{"formula": "Ta4Co5As5", "sg": "I-4", "case": "Se incorporated on the As sublattice, site 2c at 0 0.5 0.25", "xc": "HSE06", "(+1/0) CTL above the VBM [eV]": 1.83, "(+1/0) CTL below the CBM [eV]": 0.05}